| crystal | space group | system | method | remark | result | measured |
|---|---|---|---|---|---|---|
| TiW3N4 (titanium tungsten nitride) | Pm-3m | (111) slab, terminated by N (out of 4 N) over TiW3 | r²SCAN | - | electron work function 5.13 eV | - |
| C6H9BBr3P | P21/c | - | r2SCAN+rVV10 | - | avg. Bader charge (C) -0.40 e; avg. Bader charge (H) 0.09 e; avg. Bader charge (B) 1.38 e; avg. Bader charge (P) 1.92 e; avg. Bader charge (Br) -0.57 e | - |
| Sr2Ag2SeTeF2 | P4mm | K substituting for Sr (site 1 of 2), 1 in 8 | HSE | - | calculated energy gap between occupied and unoccupied states 0.000 eV | - |
| AlCdSbTe | R3m | - | r2SCAN + SOC | - | ni(900 K) 6.3e+15 per cm³ | - |
| intermetallic Pd5Bi | Cmmm | - | r²SCAN | - | enthalpy of formation -0.18 eV/atom | - |
| PbZr3O2 (lead zirconium oxide) | P6_3/mmc | - | r2SCAN+rVV10 | - | net magnetization 0.00 μB/atom | - |
| WSnO4 (tungsten tin oxide) | Cmmm | - | GGA-PBEsol | doubtful | calculated electronic band gap 0.00 eV | WSnO4 (β, P213): optical gap = 2.91 eV (powder, microcubes) |
| Rb3MnCl5 (rubidium manganese chloride) | I4/mcm | - | r2SCAN+U+rVV10 | - | specific heat at constant volume at 298 K 0.442 J/(g K) | - |
| LiBa2Fe2N3 (lithium barium iron nitride) | C2/c | at 600 K | r²SCAN | - | phonon thermal conductivity (κph) 1.7 W/(m·K); lattice contribution to thermal conductivity in the isotopically pure limit 1.7 W/(m·K); lattice thermal conductivity at a crystallite size of 100 nm 1.5 W/(m·K); lattice thermal diffusivity 0.75 mm²/s; CV 2.29 MJ/(m³ K); anharmonic phonon linewidth as a percentage of phonon frequency (weighted by heat capacity) 4.9 | - |
| Co2La2SiGeP2 | P2_1/m | spins ferromagnetic | HISS | - | calculated electronic band gap 0.00 eV | - |
| KLa2NbO6 | C2/m | electrons | HSE06 + SOC | - | absolute Seebeck coefficient S(T = 600 K) at doping level N = 1e+18 cm⁻³ -693 uV/K; absolute Seebeck coefficient S(T = 600 K) at doping level N = 1e+19 cm⁻³ -494 uV/K; absolute Seebeck coefficient S(T = 600 K) at doping level N = 1e+20 cm⁻³ -297 uV/K; absolute Seebeck coefficient S(T = 600 K) at doping level N = 1e+21 cm⁻³ -106 uV/K | - |
| CaSnO3 (calcium tin oxide) | C2/c | - | r²SCAN | - | effective mass of holes in the [101] direction 1.2 m_0; b-axis hole effective mass 2.7 m_0; effective mass of holes in the [10−1] direction 9.0 m_0 | - |